Calculated properties

We ran HSE06 on interstitial sulfur in zinc-blende beryllium sulfide (F-43m) and found that its (2+/+) level relative to the valence band maximum is 0.39 eV, its (2+/+) level's depth below the conduction band minimum is 3.70 eV, its (+/0) level relative to the valence band maximum is 0.78 eV and its (+/0) level's depth below the conduction band minimum is 3.31 eV.

We ran r2SCAN + SOC on hole-type charge carriers in indium titanate (Cmcm) and found that its Seebeck coefficient S at T = 900 K and doping concentration 1e+18 cm⁻³ is 792 uV/K, its Seebeck coefficient S at T = 900 K and doping concentration 1e+19 cm⁻³ is 593 uV/K, its Seebeck coefficient S at T = 900 K and doping concentration 1e+20 cm⁻³ is 395 uV/K and its Seebeck coefficient S at T = 900 K and doping concentration 1e+21 cm⁻³ is 202 uV/K.

We ran HSE06 on BaAg2SnS4 (I222) (uniaxial [010] strain of -3.6%, laterally clamped) and found that its calculated smallest direct gap is 2.076 eV, its E(ε) − E(0) is 4.623 meV/atom and its σ (uniaxial, tension positive) is -1.757 GPa.

We ran r2SCAN on Mg6PdBi2 (P-62m) and found that its elastic modulus c11 is 67.4 GPa, its elastic modulus c12 is 27.8 GPa, its elastic modulus c13 is 49.6 GPa, its elastic modulus c33 is 42.6 GPa and its elastic modulus c44 is 16.2 GPa.

When LaIr2P (P6222) is calculated with r2SCAN, the average QTAIM atomic volume of La is 20.2 Å^3, the average QTAIM atomic volume of Ir is 19.9 Å^3 and the average QTAIM atomic volume of P is 15.3 Å^3.

When ordered AlP0.8Sb0.2 (Cm) is calculated with LDA, the mh* (harmonic average over directions) is 0.341 m₀.

We ran r2SCAN+D4 on the (11-22) facet of SbTe2 (P-3m1) (remark: perhaps lowered by a distortion) and found that its surface energy σ is 0.21 J/m^2.

When a neutral nitrogen-site vacancy (site 2 of 8) in YInAl6N8 (Pm) (32-atom simulation cell) is calculated with HSE06, the calculated max. energy gap near EF is 1.874 eV, the calculated HOMO-LUMO gap is 0.347 eV, the net μ_spin per cell is 1 μ_B and the highest spin moment of any atom is 0.089 μ_B.

We ran r2SCAN on Ti6PtSb2 (P-62m) and found that its interband imaginary permittivity ε″ at 0.5 eV is 52, its interband imaginary permittivity ε″ at 0.75 eV is 41, its interband imaginary permittivity ε″ at 1 eV is 38, its interband imaginary permittivity ε″ at 1.25 eV is 37, its interband imaginary permittivity ε″ at 1.5 eV is 31 and its interband imaginary permittivity ε″ at 2 eV is 21.

When Mg2SnS4 (Cmmm) is calculated with r2SCAN+rVV10, the volumetric mass density is 3.48 g/cm3, the decomposition energy (negative if stable) is -4 meV/atom and the cohesive energy per atom is 3.95 eV per atom. Experimentally, Mg2SnS4 (orthorhombic, Pnma) has a density of 3.237 g/cm³ (single crystal, calculated from X-ray cell).

We ran r2SCAN on TiV6W5 (Immm) and found that its DOS(EF) (with SOC) is 0.96 per eV per atom and its E_coh (SOC) is 5.91 eV per atom.

When interstitial bismuth in pucherite (bismuth vanadate) is calculated with r2SCAN with HSE06 band edges, the (5+/3+) level relative to the valence band maximum is 1.01 eV, the (5+/3+) level's depth below the conduction band minimum is 2.72 eV, the (3+/+) level relative to the valence band maximum is 2.70 eV, the (3+/+) level's depth below the conduction band minimum is 1.03 eV, the (+/0) level relative to the valence band maximum is 2.80 eV and the (+/0) level's depth below the conduction band minimum is 0.93 eV.

We ran r2SCAN on CaCu5-type YCu5 and found that its electron-phonon coupling strength is 0.25, its proportion of the total e-ph coupling strength λ carried by the three lowest-lying branches is 35 %, its superconducting transition temperature is 0.00 K, its anisotropic superconducting transition temperature is 0.00 K, its renormalized Sommerfeld coefficient γ0(1 + λep) is 7.2 mJ/(K² mol of formula units) and its spin-summed density of states at the Fermi energy is 0.41 per eV per atom.

When ordered Ba0.5Sr0.5LaSe2 (P2/m) is calculated with r2SCAN+rVV10, the resistivity–mean free path product along the worst axis is 23.9 ×10⁻¹⁶ Ω m².

We ran PBEsol on neutral hydrogen in an interstitial position in Ti3InN2 (P63/mmc) (48-atom supercell, referenced to the pure elements) and found that its formation enthalpy is 0.37 eV.

When (C2H10N2)(C4H2O4) (P-1) is calculated with r2SCAN+rVV10 shifted to the HSE06 gap, the n (λ = 589 nm, E at 25° to c) is 1.51, the refractive index at 589 nm for light polarized at 12° to b is 1.65 and the principal refractive index at 589 nm (44° from a) is 1.83.